Calculations on TiInCl6 [R-3] with HSE06 yield a density of states within about 0.2 eV of the Fermi level of 0.234 states/eV per atom, a shear modulus (Hill average) of 18.07 GPa, a Young's modulus (Hill average) of 42.08 GPa, an elastic constant C11 of 38.75 GPa, an elastic constant C12 of 1.79 GPa and an elastic constant C13 of 15.68 GPa.

Calculations on ZrGe [Cmcm] with LDA yield a density of states within about 0.2 eV of the Fermi level of 0.319 states/eV per atom, a mean Fermi velocity of 4.120 10⁵ m/s and an energy relative to the Fm-3m structure of -78.70 meV/atom.

Calculations on HfVCN [P-6m2] (using the HfNbCN cell parameters) with PBEsol (remark: doubtful: the average over energy may be far from the value at the Fermi level itself, and can even change the other way) yield a density of states within about 0.2 eV of the Fermi level of 0.209 states/eV per atom.

With optB88-vdW, we obtain for the (111) facet of IrRh3 [Pm-3m] (thickness t = 6.6 Å) a density of states within about 0.2 eV of the Fermi level of 1.636 states/eV per atom.

With BEEF-vdW, we obtain for Sc5As4Se [I4/m] a density of states within about 0.2 eV of the Fermi level of 0.233 states/eV per atom.